DFT results

BiTiNbO₆ [Pna2₁] / HSE / total magnetic moment per formula unit: 0.00 μB
Ca₈La₈Co₇MnNb₈O₄₈ [P1] / r²SCAN+U / total magnetic moment per formula unit: 2.00 μB
KMnO2 [Pmmn] / HSE / total magnetic moment per formula unit: 0.00 μB
BiSiTe₃ [R3̄] / r²SCAN+rVV10 / total magnetic moment per formula unit: 0.00 μB
CePt [Cmcm] / RPBE (remark: in its own antiferromagnetic order) / total magnetic moment per formula unit: 0.00 μB
NaYSF2 [P4mm] / r²SCAN / total magnetic moment per formula unit: 0.00 μB
Fe2Pd3Ni3 [Pmmm] / LDA / total magnetic moment per formula unit: 9.01 μB
Ir₈Rh₂Co [C2/m] / r²SCAN (remark: other calculations of this phase find no net moment) / total magnetic moment per formula unit: 2.12 μB